Calculated properties

Compound & Space group & System & Method & Result \\
\hline
lithium orthothioborate & Pnma & F dopant on a S site, Wyckoff position 4c at (0.3, 0.25, 0.16) & r²SCAN with HSE06 band edges & number of singly occupied orbitals in the +1 charge state 0.00; number of singly occupied orbitals in the 0 charge state 1; number of singly occupied orbitals in the -1 charge state 0.00 \\
C$_{2}$H$_{8}$MnN$_{10}$ & P2$_{1}$ & - & r²SCAN+rVV10 & electron effective mass along b 1.9 m_0; effective electron mass at 16° to the [10$\bar{1}$] direction 2.9 m_0; CB effective mass m$_{e}$* at 23° from the a* direction 4.5 m_0 \\